Calculated properties

compound, symmetry, case, functional, remark, result
film of HfB12(100) on ZnSiN2(010), -, -, r²SCAN+rVV10 with HSE06 band edges, this method failed a lab check: a barrier's change between two metals on one substrate, electron barrier 1.95 eV; hole barrier 2.93 eV
O8Pb5Te, P2_1/c, -, r²SCAN, -, energy above hull 0.0 meV/atom; cohesive energy 4.06 eV/atom; density 8.78 g/cm³; formation energy with spin-orbit coupling -1.168 eV/atom
Bi3Pd3Y, P3, -, r²SCAN+rVV10, -, volume 23.9 Å³ per atom
B2K3Nb3O12, P31m, holes, r²SCAN+SOC, "The holes are so heavy that they may hop rather than move in bands, which the calculation assumes", Seebeck coefficient at 300 K (doping 1e+18 per cm³) 791 μV/K; Seebeck coefficient at 300 K (doping 1e+19 per cm³) 593 μV/K; Seebeck coefficient at 300 K (doping 1e+20 per cm³) 396 μV/K; Seebeck coefficient at 300 K (doping 1e+21 per cm³) 210 μV/K
"ScAs(100)/Sr2TiO4(001), fit 2", -, -, r²SCAN+rVV10, -, shortest distance across 1.97 Å; interface dipole 2.66 eV
OPb, Fm-3m, -, GGA-PBEsol, -, longitudinal speed of sound in a polycrystal 3.781 km/s; transverse speed of sound in a polycrystal 1.913 km/s; elastic Debye temperature 246.6 K
O4PrSb, P2_1/c, -, r²SCAN, -, hole mass (at 14° from [101]) 4.2 m_e; hole mass (along b) 5.2 m_e; hole mass (at 15° from [10−1]) 8.4 m_e
Cl2HgITl, P2_1/m, -, r²SCAN+rVV10, -, field gradient's asymmetry (Tl) 0.96; field gradient Vzz (I) 66.0 ×10²¹ V/m²; field gradient's asymmetry (I) 0.07; quadrupole coupling size (I) 1098 MHz; highest NQR line (I) 329 MHz
In2Te, Cmcm, +2% biaxial strain in the (100) plane, PET-OMAD-S (machine-learned potential), without LO-TO splitting, top optical phonon 114 cm⁻¹
Co21Ge0.5W1.5B6, Fm-3m, randomly mixed alloy, r²SCAN, -, energy of formation -0.13 eV per atom
Pnma Ni3B(010) on Pnma PdSi(101), -, -, r²SCAN+rVV10, -, work of separation 4.13 J/m²; shortest distance across 2.14 Å; contact potential 0.07 eV
HfIn2Li2Pd2Sc, P-4m2, -, r²SCAN, -, interband ε2 (3 eV) 15; interband ε2 (5 eV) 11
Ac2ScInO6, P21/c, -, r²SCAN shifted to the HSE06 gap, -, refractive index at long wavelengths 2.03; electronic permittivity 4.13; refractive index at 589 nm 2.07; birefringence at long wavelengths 0.018; birefringence at 589 nm 0.020; Abbe number 42
AlAsSZn, R3m, -, r²SCAN+SOC, -, undoped conductivity over relaxation time (900 K) 8.2e-05 ×10¹⁸ per Ω m s
ScCrO4, Cmcm, "Mo substituting for Cr, 1 in 6", r²SCAN+rVV10, doubtful: it includes the strain energy of another functional's geometry, substitution energy -1.03 eV
Ba3Sn2O7, I4/mmm, electrons, r²SCAN+SOC, -, Seebeck coefficient at 900 K (doping 1e+18 per cm³) -524 μV/K; Seebeck coefficient at 900 K (doping 1e+19 per cm³) -328 μV/K; Seebeck coefficient at 900 K (doping 1e+20 per cm³) -150 μV/K